Boltzmann equation in the hybrid HSE06 predicts that AgHg2InS4 (silver mercury indium sulfide) in Cm has a share of the lattice thermal conductivity that is tunnelling between modes at 300 K by the Boltzmann equation in HSE06 of 18.50 %, a ratio of the best direction's lattice thermal conductivity to the worst's at 300 K by the Boltzmann equation in HSE06 of 1.84, a lattice thermal conductivity in its worst direction at 300 K by the Boltzmann equation in HSE06 of 0.45 W/(m K), a mean width of the phonons, as a share of their frequency, at 300 K by the Boltzmann equation in HSE06 of 6.59 % and a mean lattice thermal conductivity in HSE06 at 300 K of 0.60 W/(m K).